Calculated properties

C₆Te₂F₁₂ [P2₁/c]
functional: r2SCAN+rVV10
depth of the in-gap state of the self-trapped hole: 0.30 eV
hole self-trapping energy: 0.11 eV

Li₄WO₅ [P-1]
functional: r2SCAN
depth of the in-gap state of the self-trapped hole: 2.57 eV
hole self-trapping energy: 0.97 eV
O-site self-trapped hole (STH) level above the valence band edge: 2.57 eV